Calculated properties

Formula & Space group & Theory & Result \\
\hline
trigonal Rh-Cu compound RhCu & No. 156 & PET-OMAD-S (machine-learned potential) & volume 12.6 Å³ per atom \\
orthorhombic barium lanthanum vanadium oxide Ba₂LaVO₆ & No. 36 & r²SCAN & bulk modulus 60 GPa \\